First-principles data

formula, space group, theory, result
V4AuSiC2, P-6m2, DFT (r2SCAN), interband ε2 (3 eV) 12; interband ε2 (5 eV) 13
dysprosium ruthenium phosphide (DyRu2P2), I4/mmm, DFT (r2SCAN), interband ε2 (3 eV) 12; interband ε2 (5 eV) 11
Sc5RhAl4, P4/mmm, DFT (r2SCAN), interband ε2 (0.5 eV) 22; interband ε2 (0.75 eV) 16; interband ε2 (1 eV) 15; interband ε2 (1.25 eV) 22; interband ε2 (1.5 eV) 32; interband ε2 (2 eV) 27
Sr2CaMg3Sn4 intermetallic, P-4m2, DFT (r2SCAN), interband ε2 (3 eV) 16; interband ε2 (5 eV) 4.3
La2Ir4ZnSn3 intermetallic, P-4m2, DFT (r2SCAN), interband ε2 (3 eV) 12; interband ε2 (5 eV) 7.9
TiNi4Al3 intermetallic, P4/mmm, DFT (r2SCAN), interband ε2 (0.5 eV) 32; interband ε2 (0.75 eV) 23; interband ε2 (1 eV) 22; interband ε2 (1.25 eV) 18; interband ε2 (1.5 eV) 11; interband ε2 (2 eV) 17
CeNi3, P63/mmc, DFT (r2SCAN), interband ε2 (3 eV) 19; interband ε2 (5 eV) 7.8
Ca3MgZn3, C2/m, DFT (r2SCAN), interband ε2 (3 eV) 3.2; interband ε2 (5 eV) 3.8
CaPdIn4 intermetallic, Pmma, DFT (r2SCAN), interband ε2 (3 eV) 9.8; interband ε2 (5 eV) 4.7
FeCo2Ga4 intermetallic, I4/mmm, DFT (r2SCAN), interband ε2 (0.5 eV) 38; interband ε2 (0.75 eV) 43; interband ε2 (1 eV) 39; interband ε2 (1.25 eV) 40; interband ε2 (1.5 eV) 30; interband ε2 (2 eV) 16
Ba2Cu6GaSi, R-3m, DFT (r2SCAN), interband ε2 (3 eV) 8.7; interband ε2 (5 eV) 5.4
Zr3Pd2CuZn3 intermetallic, P-62m, DFT (r2SCAN), interband ε2 (0.5 eV) 73; interband ε2 (0.75 eV) 39; interband ε2 (1 eV) 29; interband ε2 (1.25 eV) 30; interband ε2 (1.5 eV) 34; interband ε2 (2 eV) 25
MgVRu2 intermetallic, P4/mmm, DFT (r2SCAN), interband ε2 (0.5 eV) 63; interband ε2 (0.75 eV) 24; interband ε2 (1 eV) 18; interband ε2 (1.25 eV) 26; interband ε2 (1.5 eV) 27; interband ε2 (2 eV) 32
ThMgIr4 intermetallic, F-43m, DFT (r2SCAN), interband ε2 (3 eV) 11; interband ε2 (5 eV) 11
ruthenium zinc phosphide (Ru2ZnP), Cmcm, DFT (r2SCAN), interband ε2 (0.5 eV) 23; interband ε2 (0.75 eV) 18; interband ε2 (1 eV) 16; interband ε2 (1.25 eV) 16; interband ε2 (1.5 eV) 18; interband ε2 (2 eV) 16
VIr7 intermetallic, Fm-3m, DFT (r2SCAN), interband ε2 (0.5 eV) 111; interband ε2 (0.75 eV) 108; interband ε2 (1 eV) 63; interband ε2 (1.25 eV) 48; interband ε2 (1.5 eV) 44; interband ε2 (2 eV) 41